DFT results

hexagonal MoP, (112̄0) biaxial strain, ε = +2% | HISS | N(E) within ~0.2 eV of EF 0.274 states/eV per atom | avg. Fermi velocity vF 8.201 10⁵ m/s | energy relative to the unstrained structure 19.62 meV/atom | avg. in-plane stress (+ = tension) 11.01 GPa
Ba5Sb2OS in P4/mmm | HSE06 hybrid DFT | lowest optical-branch frequency at the BZ center (negative for an imaginary mode) -67.54 cm-1
cobalt gallium selenide Co₂Ga₂Se₅ in P3̄m1, in the unit cell of Mn₂Ga₂Se₅ | HSEsol | largest local spin magnetic moment μ_spin 1.452 Bohr magnetons
Y-Ru-Au-Ga compound Y₂RuAuGa₄ in Amm2 | r2SCAN meta-GGA | average volume of yttrium atoms by Bader partitioning 15.4 Å³ | average volume of ruthenium atoms by Bader partitioning 22.3 Å³ | average volume of gold atoms by Bader partitioning 24.5 Å³ | average volume of gallium atoms by Bader partitioning 17.9 Å³